{"formula": "VSrO3F", "sg": "#11", "xc": "r2SCAN", "net magnetization [μ_B/atom]": 0.00}
{"formula": "Fe2P-type dinickel phosphide", "xc": "PBEsol", "net magnetization [μ_B/atom]": 0.00}
{"formula": "InLa4Si", "sg": "#11", "xc": "r2SCAN", "net magnetization [μ_B/atom]": 0.07}
{"formula": "Al4Cu4Si7Se10S8", "sg": "#1", "xc": "r2SCAN", "net magnetization [μ_B/atom]": 0.00}
{"formula": "PuPb2NaO6", "sg": "#146", "xc": "r2SCAN", "net magnetization [μ_B/atom]": 0.10}
{"formula": "Cu2EuSrS2F2", "sg": "#99", "xc": "r2SCAN", "net magnetization [μ_B/atom]": 0.88}
{"formula": "SnBe13Te14", "sg": "#156", "xc": "r2SCAN+rVV10", "net magnetization [μ_B/atom]": 0.00}
{"formula": "Be8AuGe7As16", "sg": "#82", "xc": "r2SCAN", "net magnetization [μ_B/atom]": 0.00}
{"formula": "HfU2K2Te6", "sg": "#12", "xc": "r2SCAN+rVV10", "net magnetization [μ_B/atom]": 0.55}
{"formula": "sodium oxide", "sg": "#225", "xc": "SCAN", "net magnetization [μ_B/atom]": 0.00}
{"formula": "Sr8Mn15AgSb16", "sg": "Cm", "xc": "r2SCAN+rVV10", "net magnetization [μ_B/atom]": 0.12}
{"formula": "iron carbodiimide", "sg": "#194", "xc": "r2SCAN+rVV10", "remark": "not the ground state", "net magnetization [μ_B/atom]": 1.00}
{"formula": "PrZn3WN5", "sg": "P213", "xc": "r2SCAN", "remark": "4f moments left out", "net magnetization [μ_B/atom]": 0.00}
{"formula": "SnFeSi", "sg": "#139", "xc": "GAM", "net magnetization [μ_B/atom]": 0.39}
{"formula": "Al2VTa", "sg": "#123", "xc": "r2SCAN", "net magnetization [μ_B/atom]": 0.00}
{"formula": "gadolinium gallium garnet (Gd3Ga5O12)", "xc": "revPBE+D3", "remark": "in its own antiferromagnetic order", "net magnetization [μ_B/atom]": 0.00}
{"formula": "Ta2NiBr12", "sg": "#2", "xc": "HSE06", "net magnetization [μ_B/atom]": 0.13}
{"formula": "Co4WHf5", "sg": "#123", "xc": "PBEsol", "net magnetization [μ_B/atom]": 0.15}
{"formula": "Mg5NiO6", "sg": "C2/m", "xc": "HSE06", "net magnetization [μ_B/atom]": 0.17}
{"formula": "PuAgS2", "sg": "#11", "xc": "r2SCAN", "net magnetization [μ_B/atom]": 0.00}
{"formula": "HfFe2Pd9", "sg": "P4/mmm", "case": "-1% biaxial strain in the (110) plane", "xc": "mTASK", "net magnetization [μ_B/atom]": 0.77}
{"formula": "TiK2CsBr6", "sg": "#1", "xc": "r2SCAN+U+rVV10", "net magnetization [μ_B/atom]": 0.10}
{"formula": "Cu2MoBr6", "sg": "R-3", "xc": "r2SCAN+rVV10", "net magnetization [μ_B/atom]": 0.22}
{"formula": "OsYBaO6", "sg": "#149", "xc": "r2SCAN", "net magnetization [μ_B/atom]": 0.11}